Calculated properties

Na2As3 (Fmmm) / r²SCAN / computed band gap Eg 0.00 eV
Y4RhAl (F-43m), (111) surface, ending in 3 Y over Al / r²SCAN / work function 2.90 eV
Cu3Ga3Te4Se2(510) surface (C2) / r²SCAN+rVV10 / surface formation energy 0.55 J/m^2
Ga5As2PS3 (Pmm2) / r²SCAN + spin-orbit coupling / valence-band spin splitting 0.00 meV / valence-band linear Rashba/Dresselhaus spin-splitting coefficient 0.11 eV Å / CB spin splitting 0.00 meV / coefficient α of the linear-in-k spin splitting in the conduction band 0.05 eV Å
Cu3AuS2 (P1), electrons / r²SCAN + spin-orbit coupling (remark: The undoped crystal's own electrons and holes change the coefficient by 10 μV/K or more up to 10¹⁸ per cm³ at 600 K and up to 10¹⁹ at 900 K, and the second set's often at heavier doping and lower temperature too. Those values hang on the gap, and on giving electrons and holes the same relaxation time. r2SCAN usually makes a gap too narrow. HSE06 gives these bands a gap of 1.12 eV) / Seebeck coefficient at 900 K and a carrier concentration of 1e+18 cm⁻³ -180 μV K⁻¹ / Seebeck coefficient at 900 K and a carrier concentration of 1e+19 cm⁻³ -343 μV K⁻¹ / Seebeck coefficient at 900 K and a carrier concentration of 1e+20 cm⁻³ -224 μV K⁻¹ / Seebeck coefficient at 900 K and a carrier concentration of 1e+21 cm⁻³ -79 μV K⁻¹
CoSbF6 (P-1) / r²SCAN+U+rVV10 (remark: the magnetic order is undecided) / net magnetization 0.19 μB/atom
Al0.75Ga1.25Se3 (Cc), randomly mixed alloy / HSE / computed band gap Eg 2.39 eV
La4O (Pm-3m) / r²SCAN+rVV10 / N(EF) 1.07 per eV per atom
Nb3Mo (Fm-3m) / r²SCAN / N(EF) 1.08 per eV per atom
Y2Zn7In (P-4m2) / r²SCAN / elastic stiffness constant C11 126 GPa / elastic stiffness constant C12 52.1 GPa / elastic stiffness constant C13 66.4 GPa / elastic stiffness constant C33 121 GPa / elastic stiffness constant C44 46.3 GPa / elastic stiffness constant C66 39.4 GPa
NaCl-type KI(100) on a tetragonal Zr3GeO8(001) substrate / r²SCAN+rVV10 with HSE06 band edges / ΔEv (KI relative to Zr3GeO8) 1.71 eV / ΔEc (KI relative to Zr3GeO8) 0.709 eV
antifluorite potassium sulphide, mobile electrons / HSE06 + spin-orbit coupling / Seebeck coefficient at 900 K and a carrier concentration of 1e+18 cm⁻³ -510 μV K⁻¹ / Seebeck coefficient at 900 K and a carrier concentration of 1e+19 cm⁻³ -314 μV K⁻¹ / Seebeck coefficient at 900 K and a carrier concentration of 1e+20 cm⁻³ -137 μV K⁻¹
LiCuS (F-43m) / DD-r²SCANH with spin-orbit coupling / computed band gap Eg 2.58 eV [observed: LiCuS (phase not stated): optical gap = 2.5 eV (forbidden direct transition assumed, sputtered film, optical transmission and reflection)]
Zr2IrZn (Fm-3m) / GGA-PBEsol / crystallographic density Dx 10.32 g/cm^3 / ΔE vs. competing phases 108 meV atom⁻¹ / total DOS at the Fermi energy 0.86 per eV per atom
Y2HfO5 (Pnma) / r²SCAN / pressure derivative of the band gap 14.9 meV/GPa / computed V(dE_g/dV) -1.94 eV / computed volume deformation potential of the minimum direct band gap -2.35 eV / bulk modulus under hydrostatic loading 130 GPa
YAgS2 (P-3m1) / GGA-PBEsol / lowest zone-centre optic mode frequency (negative when imaginary) 30.09 cm^-1